First-principles data

compound, symmetry, functional, net magnetic moment [μB/formula unit]
PbMg7Zn16S24, Pm, r2SCANh, 0.00
monoclinic K2Se5Sn2, "C2/c, No. 15", r2SCAN+rVV10, 0.00